Computed values

Calculations on In(NO2)Cl2 (space group C2/c) with rev-vdW-DF2 yield a binding energy of chains of 102 meV/Å.